Calculated properties

tetragonal NbTiPb2O6 in No. 123 / GGA-PBE / cell volume V (10 atoms): 130.9 Å³ / volume per atom: 13.09 Å³
triclinic Ca9Sr2O11 in No. 2 / r²SCAN / cell volume V (22 atoms): 316.8 Å³
monoclinic TiZrLi4O6 in No. 5 / GGA-PBEsol / cell volume V: 221.7 Å³ / number of formula units Z: 2
Sc2InO in Cmcm / r²SCAN / cell volume V (16 atoms): 279.8 Å³ / volume per atom: 17.49 Å³
GeO2 in I41/amd / CHGNet 0.3.0 (machine-learned potential) / cell volume V (12 atoms): 131.2 Å³
In3S4 in Fd-3m / r²SCAN / cell volume V (56 atoms): 1349 Å³
tetragonal InPt5Ge in No. 123 / r2SCAN+SOC / cell volume V (Z = 1): 114.2 Å³
Cs3PdClF4 in Imm2 / r2SCAN+rVV10 / cell volume V: 522.9 Å³ / number of atoms in the cell: 18 / volume per atom: 29.05 Å³
tetragonal Ag2KPS4 in No. 121 / GGA-PBE / cell volume V: 374.8 Å³ / number of formula units Z: 2
rhombohedral Al2PAs in No. 166 / MACE-MPA-0 (machine-learned potential) / cell volume V (hexagonal axes, 12 atoms): 206.5 Å³
tetragonal GaInLi2Te4 in No. 82 / GGA-PBEsol / cell volume V (16 atoms): 493.6 Å³ / volume per atom: 30.85 Å³
orthorhombic Pd3Nb in No. 59 / PET-OMat-S (machine-learned potential) / cell volume V: 125.0 Å³ / number of formula units Z: 2